Simulation summary

MgSi8N10 (space group C2/m) was studied in r2SCAN meta-GGA, where its volume of the unit cell equals 519.8 Å³ and its number of formula units Z equals 2. Within HSE06+D3, Au$_3$F$_{48}$IrP$_8$Sb$_4$ (space group P$\bar{1}$) is found to have a volume of the unit cell (Z = 1) of 1036 Å³. Within r2SCAN meta-GGA, Li$_3$Mn$_3$O$_8$ (space group R$\bar{3}$m) is found to have a volume of the unit cell (hexagonal axes) of 397.7 Å³, a number of atoms in the cell of 42 and a volume per atom of 9.470 Å³. Within HSE06 hybrid DFT, AgInLa$_4$S$_8$ (space group F$\bar{4}$3m) is found to have a volume of the unit cell (Z = 4) of 1613 Å³. Within r2SCAN meta-GGA, BaIrSnGe (space group P4/nmm) is found to have a volume of the unit cell of 216.4 Å³ and a number of atoms in the cell of 8. AgAs$_2$Ga$_2$ (space group Cmmm) was studied in r2SCAN meta-GGA, where its volume of the unit cell equals 194.9 Å³ and its number of atoms in the cell equals 10. Al$_8$CuIr$_2$Ru (space group Cmmm) was studied in GGA-PBEsol, where its volume of the unit cell equals 399.5 Å³, its number of formula units Z equals 2 and its volume per atom equals 16.65 Å³. Within GGA-PBEsol, C$_2$InSnV$_4$ (space group P$\bar{6}$m2) is found to have a volume of the unit cell of 104.1 Å³ and a number of atoms in the cell of 8. Within r2SCAN meta-GGA, Lu$_2$O$_2$S (lutetium oxysulphide) (space group P6$_3$/mmc) is found to have a volume of the unit cell (Z = 2) of 154.0 Å³. HgMg$_3$Se$_3$Te (space group R3m) was studied in mBEEF, where its volume of the unit cell (hexagonal axes) equals 687.2 Å³ and its number of atoms in the cell equals 24. OsRe$_3$Si$_2$Sr (space group Amm2) was studied in r2SCAN meta-GGA, where its volume of the unit cell (Z = 2) equals 242.8 Å³. BaWO$_4$ (barium tungsten oxide) (space group I4$_1$/amd) was studied in r2SCAN meta-GGA, where its volume of the unit cell equals 463.9 Å³, its number of atoms in the cell equals 24 and its volume per atom equals 19.33 Å³. Within r2SCAN meta-GGA, Y3CmZr4O14 (space group R-3m) is found to have a volume of the unit cell (hexagonal axes) of 877.8 Å³, a number of atoms in the cell of 66 and a volume per atom of 13.30 Å³. Sc$_2$S$_3$ (discandium trisulfide) (space group C2/c) was studied in r2SCAN meta-GGA, where its volume of the unit cell (Z = 4) equals 425.2 Å³. O$_6$Pb$_3$Sc$_2$ (space group I4/mmm) was studied in GGA-PBEsol, where its volume of the unit cell equals 333.5 Å³, its number of atoms in the cell equals 22 and its volume per atom equals 15.16 Å³. Au$_4$SrZn$_6$ (space group P$\bar{6}$m2) was studied in r2SCAN meta-GGA, where its volume of the unit cell (Z = 1) equals 199.6 Å³.